Simulation summary

* Ba2SnTiO6 (P4mm, #99): DFT-r2SCAN cell volume V 135.8 Å³, number of atoms in the cell 10
* zircon-type CeSiO4: DFT-PBEsol cell volume (Z = 4) 303.0 Å³